{"formula": "uranyl oxide", "sg": "C2/c, No. 15", "case": "(10-1)-oriented surface", "xc": "r²SCAN", "valence band maximum below the vacuum level [eV]": 8.1}
{"formula": "La4Ga2O9", "sg": "P21/c", "case": "(011) surface, ending in O over O and 2 Ga, from the bulk band edges", "xc": "HSE06", "valence band maximum below the vacuum level [eV]": 6.4}
{"formula": "BaSr2MgSi2O8", "sg": "P-3m1", "case": "(0001) surface, ending in half a plane of BaO2 over Si, from the bulk band edges", "xc": "HSE06", "valence band maximum below the vacuum level [eV]": 6.7}
{"formula": "cesium diuranate", "sg": "C2/m, No. 12", "case": "(010)-oriented surface, Cs2U2O7-terminated, with Cs2U2O7 beneath, from the bulk band edges", "xc": "HSE06", "valence band maximum below the vacuum level [eV]": 5.5}
{"formula": "magnesium sulphide", "sg": "R3m, No. 160", "case": "(01-12)-oriented surface, terminated by a half layer of S, with Mg, S, Mg and S beneath, from the bulk band edges", "xc": "r²SCAN", "valence band maximum below the vacuum level [eV]": 7.0}
{"formula": "Cd2HgS3", "sg": "Cc, No. 9", "case": "(13-3)-oriented surface, Cd2HgS3-terminated, with Cd2HgS3 beneath, from the bulk band edges", "xc": "HSE06", "valence band maximum below the vacuum level [eV]": 6.5}
{"formula": "AlCs6K3Sb4", "sg": "P6_3/mmc, No. 194", "case": "(0001)-oriented surface, terminated by a half layer of Cs, with Sb beneath, from the bulk band edges", "xc": "r2SCAN+rVV10", "valence band maximum below the vacuum level [eV]": 2.3}
{"formula": "YCuS2", "sg": "P212121", "case": "(010) surface, ending in S over S, from the bulk band edges", "xc": "HSE06", "valence band maximum below the vacuum level [eV]": 6.5}
{"formula": "AlGa3SeTe5", "sg": "Cm, No. 8", "case": "(010)-oriented surface, d_slab = 8.3 Å", "xc": "WC", "valence band maximum below the vacuum level [eV]": 5.4}
{"formula": "delafossite copper scandium oxide", "sg": "R-3m, No. 166", "case": "(01-12)-oriented surface, O-terminated, with CuSc beneath, from the bulk band edges", "xc": "r²SCAN", "valence band maximum below the vacuum level [eV]": 4.8}
{"formula": "F6Ga2Mn", "sg": "C2/c, No. 15", "case": "(010)-oriented surface, terminated by 2 F, with 2 F beneath, from the bulk band edges", "xc": "r2SCAN+U", "valence band maximum below the vacuum level [eV]": 8.5}
{"formula": "ordered InAs0.5P0.5", "sg": "P-4m2, No. 115", "case": "(112)-oriented surface, In2AsP-terminated, with In2AsP beneath, from the bulk band edges", "xc": "HSE06", "valence band maximum below the vacuum level [eV]": 5.4}
{"formula": "P3RhSi3", "sg": "P2_1, No. 4", "case": "(100)-oriented surface, Si-terminated, with P, P, Si and Si beneath, from the bulk band edges", "xc": "r²SCAN", "valence band maximum below the vacuum level [eV]": 5.5}
{"formula": "ordered Mg0.25Hg0.75Te", "sg": "Pmn2_1, No. 31", "case": "(100)-oriented surface, Hg2Te2-terminated, with MgHgTe2 beneath, from the bulk band edges", "xc": "HSE06", "valence band maximum below the vacuum level [eV]": 5.5}
{"formula": "double perovskite Ca2CoO6Te", "case": "(001)-oriented surface, terminated by 2 O, with CoTe beneath, from the bulk band edges", "xc": "r2SCAN+U", "valence band maximum below the vacuum level [eV]": 6.1}
{"formula": "N2NaNb", "sg": "R-3m, No. 166", "case": "(10-14)-oriented surface", "xc": "r²SCAN", "valence band maximum below the vacuum level [eV]": 4.2}
{"formula": "B2Ba2ClGdO6", "sg": "P2_1/m, No. 11", "case": "(101)-oriented surface, Cl-terminated, with 2 O beneath, from the bulk band edges", "xc": "HSE06", "valence band maximum below the vacuum level [eV]": 6.9}
{"formula": "Sr2CoWO6", "sg": "P21/c", "case": "(10-1) surface, ending in O over O and O, from the bulk band edges", "xc": "HSE06", "valence band maximum below the vacuum level [eV]": 6.4}
{"formula": "CaZrTeO6", "sg": "P-31c", "case": "(11-24) surface, ending in O over O and CaZrTeO2, from the bulk band edges", "xc": "HSE06", "valence band maximum below the vacuum level [eV]": 8.0}
{"formula": "Ag2O12SrV4", "sg": "P4/nbm, No. 125", "case": "(111)-oriented surface, terminated by 2 O (out of 3 O), with a half layer of Ag, 2 O, O (out of 3 O) and 4 V beneath, from the bulk band edges", "xc": "HSE06", "valence band maximum below the vacuum level [eV]": 7.7}
{"formula": "YPtSb", "sg": "F-43m", "case": "(311) surface, ending in Y over Sb, from the bulk band edges", "xc": "HSE06", "valence band maximum below the vacuum level [eV]": 2.9}
{"formula": "BiTe2", "sg": "C2/m, No. 12", "case": "(201)-oriented surface, Te-terminated, with Te and 2 Te beneath, from the bulk band edges", "xc": "HSE06", "valence band maximum below the vacuum level [eV]": 5.5}
{"formula": "InGaSe3", "sg": "P21/m", "case": "sheet, 2 layers", "xc": "r2SCAN+D3(BJ)", "valence band maximum below the vacuum level [eV]": 6.2}
{"formula": "perovskite strontium hafnium sulfide", "sg": "Pnma, No. 62", "case": "(100)-oriented surface, d_slab = 3.5 Å", "xc": "r2SCAN+D3(BJ)+SOC", "valence band maximum below the vacuum level [eV]": 5.4}